{"compound": "YPt3Al9", "space_group": "R32", "method": "r²SCAN", "computed band-gap energy [eV]": 0.00}
{"compound": "half-Heusler VRuSb", "space_group": "F-43m", "method": "r²SCAN", "E_hull [meV/atom]": 14, "atomization energy per atom [eV atom⁻¹]": 4.82, "mass density [g/cm^3]": 8.39, "SOC-corrected formation energy [eV atom⁻¹]": -0.313}
{"compound": "Li2OsBr6", "space_group": "P-31m", "method": "r²SCAN+rVV10", "Os 5d orbital occupancy per atom": 6.3, "Os 5d-band center vs. VBM (occupied states) [eV]": -3.24, "Br 4p orbital occupancy per atom": 5.4, "Br 4p-band center vs. VBM (occupied states) [eV]": -2.84}
{"compound": "Y₂Ni₃Si₅", "space_group": "Ibam", "system": "Ni–Si antisite pair, charge: 0", "method": "r²SCAN", "formation energy of a close antisite pair [eV]": 1.18}
{"compound": "MgNiO₃", "space_group": "R-3", "method": "r²SCAN+U", "elastic constant C11 [GPa]": 342, "elastic constant C12 [GPa]": 134, "elastic constant C13 [GPa]": 113, "elastic constant C33 [GPa]": 285, "elastic constant C44 [GPa]": 103, "elastic constant C14 [GPa]": 5.0}
{"compound": "La₄Ti₃O₁₂(01-12)/Si(110) junction, coincidence cell 2", "method": "r²SCAN+rVV10", "work of separation per unit area [J m-2]": 1.26, "smallest cross-interface atomic separation [Å]": 1.66, "dipole potential step across the interface [eV]": -3.18}
{"compound": "chalcopyrite CdSnP2", "space_group": "I-42d", "method": "r²SCAN", "V/N [Å³ per atom]": 25.5}
{"compound": "InSbTe4", "space_group": "P-1", "method": "GGA-PBEsol", "V/N [Å³ per atom]": 30.0}
{"compound": "NiAu₂", "space_group": "I4/mmm", "method": "r²SCAN", "CIELAB lightness": 84, "redness (a*)": 1, "CIE b*": 6, "chroma C*": 7}
{"compound": "YbClF", "space_group": "P4/nmm", "method": "r²SCAN", "αe": 2.59, "polaron binding energy for electrons [meV]": 84, "polaronic electron mass [m_e]": 1.0, "mean polar LO phonon energy [meV]": 31}
{"compound": "YMnInS3", "space_group": "Pnma", "method": "r²SCAN+rVV10", "E_hull [meV/atom]": 96, "atomization energy per atom [eV atom⁻¹]": 4.68, "mass density [g/cm^3]": 3.99}
{"compound": "NbSe₂(0001)/RuSb₂(110) interface", "method": "r²SCAN+rVV10 with HSE06 band edges", "remark": "this method failed a lab check: a barrier's change between two metals on one substrate", "electron injection barrier [eV]": -0.0876, "hole injection barrier [eV]": 0.609}
{"compound": "KAgHfS₃", "space_group": "P2₁/m", "method": "r²SCAN shifted to the HSE06 gap", "principal refractive index at 589 nm (23° from a)": 2.42, "real part of the refractive index for E ∥ b at 589 nm": 2.71, "refractive index (589 nm, 42° from c)": 2.73}
{"compound": "PdPtS₄", "space_group": "C2/m", "method": "r²SCAN+rVV10", "band-gap shift per unit pressure [meV/GPa]": -164, "computed change in band gap per unit volumetric strain [eV]": 5.39, "computed hydrostatic deformation potential of the lowest direct gap (dE/d ln V) [eV]": 2.18, "bulk modulus B [GPa]": 32.9}
{"compound": "Sr₂Ir₃Ge", "space_group": "R-3m", "method": "r²SCAN", "spectral width of the indefinite-permittivity range [eV]": 0.00, "average imaginary part of the interband relative permittivity (800–2500 nm)": 51}
{"compound": "indium antimonate", "space_group": "P2₁/c", "method": "r²SCAN", "elastic constant C11 [GPa]": 283, "elastic constant C12 [GPa]": 130, "elastic constant C13 [GPa]": 95.4, "elastic constant C22 [GPa]": 301, "elastic constant C23 [GPa]": 118, "elastic constant C33 [GPa]": 334}